Simulation summary

Q: What does r2SCAN+rVV10 give for C<sub>13</sub>H<sub>12</sub>F<sub>2</sub>N<sub>2</sub>O<sub>4</sub> (Pc, no. 7)?
A: The nearest neighbours (C–C) is 1.38 Å.

Q: What does r2SCAN+U give for TlSr2MnO5 (P4/mmm)?
A: The nearest neighbours (Mn–O) is 1.87 Å, the nearest neighbours (Tl–O) is 2.10 Å and the nearest neighbours (Sr–O) is 2.51 Å.

Task: estimate the r²SCAN result for ScZr<sub>14</sub>Nb (Amm2, no. 38).
Answer: nearest neighbours (Zr–Nb) 2.97 Å, nearest neighbours (Zr–Zr) 3.03 Å and nearest neighbours (Sc–Zr) 3.14 Å

Q: What does r²SCAN give for Li<sub>2</sub>IrSi<sub>3</sub> (P6<sub>3</sub>/mmc, no. 194)?
A: The nearest neighbours (Si–Si) is 2.43 Å, the nearest neighbours (Ir–Si) is 2.46 Å and the nearest neighbours (Li–Si) is 2.80 Å.

Q: What does r²SCAN give for Zr2Ni6Si (C2/m)?
A: The nearest neighbours (Ni–Si) is 2.32 Å, the nearest neighbours (Ni–Ni) is 2.38 Å and the nearest neighbours (Zr–Ni) is 2.70 Å.

Q: What does r²SCAN give for La<sub>3</sub>Zn<sub>2</sub> (I4/mmm, no. 139)?
A: The nearest neighbours (La–Zn) is 3.20 Å.

Q: What does r2SCAN+U give for Li<sub>3</sub>CrO<sub>4</sub> (P2<sub>1</sub>2<sub>1</sub>2<sub>1</sub>, no. 19)?
A: The nearest neighbours (Cr–O) is 1.70 Å and the nearest neighbours (Li–O) is 1.92 Å.

Q: What does r2SCAN+rVV10 give for C<sub>12</sub>H<sub>13</sub>N<sub>3</sub>S (P-1, no. 2)?
A: The nearest neighbours (C–H) is 1.08 Å, the nearest neighbours (N–N) is 1.30 Å, the nearest neighbours (C–C) is 1.35 Å, the nearest neighbours (C–N) is 1.35 Å and the nearest neighbours (C–S) is 1.75 Å.

Task: estimate the r2SCAN+U result for RbFeBP<sub>2</sub>O<sub>8</sub>(OH) (P2<sub>1</sub>/c, no. 14).
Answer: nearest neighbours (H–O) 0.96 Å, nearest neighbours (B–O) 1.46 Å, nearest neighbours (P–O) 1.52 Å, nearest neighbours (Fe–O) 1.95 Å and nearest neighbours (Rb–O) 2.93 Å

Task: estimate the r²SCAN result for Sc<sub>4</sub>NiRh<sub>2</sub>Zn (R-3m, no. 166).
Answer: nearest neighbours (Sc–Ni) 2.72 Å, nearest neighbours (Sc–Rh) 2.74 Å and nearest neighbours (Sc–Zn) 2.82 Å

Q: What does r²SCAN give for Sc<sub>6</sub>GeAs<sub>2</sub>Se<sub>3</sub> (C2/m, no. 12)?
A: The nearest neighbours (Sc–Ge) is 2.66 Å, the nearest neighbours (Sc–As) is 2.69 Å and the nearest neighbours (Sc–Se) is 2.79 Å.

Task: estimate the r²SCAN result for Ba<sub>4</sub>Pt<sub>3</sub>Ge (Pmm2, no. 25).
Answer: nearest neighbours (Pt–Ge) 2.52 Å, nearest neighbours (Pt–Pt) 2.84 Å and nearest neighbours (Ba–Pt) 3.16 Å

Task: estimate the r2SCAN+rVV10 result for Pa<sub>2</sub>Se<sub>2</sub>S (R-3m, no. 166).
Answer: nearest neighbours (Pa–S) 2.74 Å and nearest neighbours (Pa–Se) 2.83 Å

Q: What does r2SCAN+rVV10 give for Ba<sub>6</sub>As<sub>2</sub>PS (P2<sub>1</sub>/c, no. 14)?
A: The nearest neighbours (Ba–S) is 3.09 Å, the nearest neighbours (Ba–P) is 3.10 Å and the nearest neighbours (Ba–As) is 3.34 Å.

Task: estimate the r2SCAN+rVV10 result for Fr<sub>2</sub>LiYI<sub>6</sub> (Fm-3m, no. 225).
Answer: nearest neighbours (Li–I) 2.95 Å, nearest neighbours (Y–I) 3.00 Å and nearest neighbours (Fr–I) 4.21 Å

Q: What does r²SCAN give for LaY<sub>4</sub>Sc (C2/m, no. 12)?
A: The nearest neighbours (Y–Y) is 3.53 Å, the nearest neighbours (Y–Sc) is 3.57 Å and the nearest neighbours (La–Sc) is 3.58 Å.

Q: What does r2SCAN+U give for Ag<sub>3</sub>CrCl<sub>2</sub>F<sub>6</sub> (C2/m, no. 12)?
A: The nearest neighbours (Cr–F) is 1.84 Å, the nearest neighbours (Ag–Cl) is 2.44 Å and the nearest neighbours (Ag–F) is 2.44 Å.

Task: estimate the r²SCAN result for K3(CO3)F (R-3c).
Answer: nearest neighbours (C–O) 1.30 Å and nearest neighbours (K–F) 2.58 Å

Task: estimate the r²SCAN result for Mg<sub>7</sub>In<sub>3</sub> (C2/m, no. 12).
Answer: nearest neighbours (Mg–In) 3.08 Å and nearest neighbours (Mg–Mg) 3.13 Å

Task: estimate the r2SCAN+rVV10 result for Cs<sub>6</sub>CaCl<sub>8</sub> (R-3, no. 148).
Answer: nearest neighbours (Ca–Cl) 2.75 Å and nearest neighbours (Cs–Cl) 3.42 Å

Q: What does r²SCAN give for ordered Hf<sub>0.5</sub>Ti<sub>0.5</sub>Al (P4/mmm, no. 123)?
A: The nearest neighbours (Ti–Al) is 2.84 Å and the nearest neighbours (Hf–Hf) is 2.91 Å.

Q: What does r2SCAN+rVV10 give for C<sub>14</sub>H<sub>10</sub>O<sub>4</sub>S<sub>2</sub> (C2/c, no. 15)?
A: The nearest neighbours (H–O) is 1.01 Å, the nearest neighbours (C–H) is 1.08 Å, the nearest neighbours (C–O) is 1.24 Å, the nearest neighbours (C–C) is 1.39 Å and the nearest neighbours (C–S) is 1.78 Å.

Task: estimate the r2SCAN+U result for hexagonal Cs<sub>2</sub>NaFeF<sub>6</sub>.
Answer: nearest neighbours (Fe–F) 1.95 Å, nearest neighbours (Na–F) 2.25 Å and nearest neighbours (Cs–F) 3.12 Å

Q: What does r²SCAN give for Hf4Zr3Ti (Pmm2)?
A: The nearest neighbours (Zr–Ti) is 2.82 Å, the nearest neighbours (Zr–Zr) is 2.87 Å, the nearest neighbours (Hf–Ti) is 2.88 Å and the nearest neighbours (Hf–Zr) is 2.98 Å.